Computed values

At the a search for surface states (r²SCAN) level, tetragonal ordered PbZr<sub>0.5</sub>Ti<sub>0.5</sub>O<sub>3</sub> [P4mm, #99] (face: (1 1 0)) (remark: may differ on a face or cut of like energy) shows a calculated portion of the bandgap spanned by surface states of 0.00 eV, a calculated in-gap extent of occupied surface states above the bulk VBM of 0.00 eV and a calculated extent of unoccupied surface states into the band gap of 0.00 eV.

According to a search for surface states (r²SCAN+rVV10), monoclinic ordered CuAlTe<sub>1.5</sub>Se<sub>0.5</sub> [C2, #5] (face: (1 0 1)) has a calculated portion of the bandgap spanned by surface states of 0.70 eV, a calculated in-gap extent of occupied surface states above the bulk VBM of 0.03 eV and a calculated extent of unoccupied surface states into the band gap of 0.66 eV.